Computed values

Crystal & Symmetry & Functional & Remark & Result \\
\hline
VTaO₅ & P1, triclinic & GGA-PBEsol & - & cell volume 90.12 Å³; number of formula units Z 1; volume per atom 12.87 Å³ \\
LiGa & Fd-3m & GGA-PBEsol & doubtful & unit-cell volume (Z = 8) 232.7 Å³ \\
SmPmN₂ & R-3m, rhombohedral & r2SCAN+rVV10 & - & cell volume V (hexagonal axes) 195.4 Å³; number of atoms in the cell 12; volume per atom 16.28 Å³ \\
AuBiSn2 & P-3m1 & GGA-PBEsol & - & unit cell volume 108.0 Å³; number of formula units Z 1 \\
ruthenium dioxide & P4₂/mnm, tetragonal & SCAN & - & unit cell volume (6 atoms) 62.76 Å³ \\
In2NAs & Pmc21 & r²SCAN & - & volume of the unit cell (8 atoms) 169.7 Å³ \\
CsCl-type InLa & Pm-3m & DFT-LDA & - & unit cell volume (Z = 1) 57.18 Å³; volume per atom 28.59 Å³ \\
Sn₂HfZr₂Se₁₀ & P3m1, trigonal & rev-vdW-DF2 & - & unit-cell volume 384.2 Å³; number of atoms in the cell 15 \\
AgW₃Ta & Cm, monoclinic & GGA-PBE & - & unit cell volume (Z = 2) 166.5 Å³; volume per atom 16.65 Å³ \\
TiP-type molybdenum monocarbide & - & PBE0 & - & unit cell volume (Z = 4) 81.76 Å³; volume per atom 10.22 Å³ \\
MgSr₂Te₃ & P-3m1, trigonal & r²SCAN & - & cell volume (Z = 1) 202.1 Å³; volume per atom 33.68 Å³ \\
α-sodium manganese dioxide & - & r²SCAN & - & cell volume 85.84 Å³; number of formula units Z 2; volume per atom 10.73 Å³ \\
B1 yttrium nitride & - & vdW-DF2 & - & unit cell volume 123.7 Å³; number of formula units Z 4 \\
MnNiLa₂S₆ & Fm-3m, cubic & GGA-PBEsol & - & cell volume 736.7 Å³; number of atoms in the cell 40; volume per atom 18.42 Å³ \\
Cu6InSn & P-6m2 & optPBE-vdW & - & unit cell volume (Z = 1) 118.5 Å³ \\
Zn3CdS4 & P-43m & PET-OMAD-S+D3(BJ) (machine-learned potential) & - & conventional cell volume 159.4 Å³; number of formula units Z 1 \\